Within DFT-HSE06, C₁₄H₂₆CdN₂O₁₄S₂ in P1̄ is found to have a calculated E_g of 3.39 eV.